First-principles data

Q: What does EAM (force field) give for Co2Ni4Pt3 in C2/m?
A: The unit cell volume is 218.8 Å³ and the number of atoms in the cell is 18.

Task: estimate the r2SCAN meta-GGA result for Ni7Mg in Fm-3m, No. 225 (remark: doubtful).
Answer: unit cell volume (Z = 4) 353.2 Å³

Q: What does r2SCAN meta-GGA give for B1 ScP?
A: The unit cell volume (Z = 4) is 150.5 Å³ and the volume per atom is 18.81 Å³.

Q: What does r2SCAN meta-GGA give for Mg5Hg3Sb in P63/mcm, No. 193?
A: The unit cell volume is 396.0 Å³, the number of formula units Z is 2 and the volume per atom is 22.00 Å³.